Calculated properties

Task: estimate the MACE-MPA-0 (machine-learned potential) result for PbCdTe2 (R-3m).
Answer: unit cell volume (hexagonal axes) 382.5 Å³ and number of formula units Z 3

Task: estimate the DFT-r2SCAN result for Sc4AuAsTe2 (P2/m).
Answer: cell volume 187.3 Å³ and number of atoms in the cell 8

Task: estimate the r²SCAN+rVV10 result for MgZn8As2Se6 (Imm2).
Answer: conventional cell volume 751.1 Å³, number of atoms in the cell 34 and volume per atom 22.09 Å³

Q: What does vdW-DF3-opt2 give for Ag6CuNiIn4 (Cm)?
A: The unit cell volume is 425.2 Å³, the number of formula units Z is 2 and the volume per atom is 17.72 Å³.